Computed values

- CaCu4Ga (space group Cmmm): r²SCAN unit cell volume 183.1 Å³, number of atoms in the cell 12, volume per atom 15.26 Å³
- LaPtGa3 (space group Fmm2): GGA-PBEsol unit cell volume 392.1 Å³, number of formula units Z 4
- Pb$_{2}$Sn$_{2}$SSe$_{3}$ (space group Pmm2): PET-OMat-S (machine-learned potential) unit cell volume 227.1 Å³, number of formula units Z 1
- MnFeCu$_{4}$Ga$_{6}$ (space group I4/mmm): GGA-PBEsol cell volume V 304.2 Å³, number of formula units Z 2
- Rh$_{2}$CoNi$_{5}$Ag$_{4}$ (space group P1): PET-OMat-S (machine-learned potential) volume of the unit cell (Z = 1) 164.9 Å³, volume per atom 13.74 Å³
- Hf$_{2}$SeTe$_{3}$ (space group P$\bar{3}$m1): MACE-MPA-0+D3(BJ) (machine-learned potential) cell volume (12 atoms) 337.6 Å³
- In2Ga2AlAs3P2 (space group Cm): GGA-PBEsol unit cell volume 473.1 Å³, number of formula units Z 2
- LaCeH$_{2}$Br$_{4}$ (space group P$\bar{6}$m2): r2SCAN+rVV10 unit cell volume 199.8 Å³, number of formula units Z 1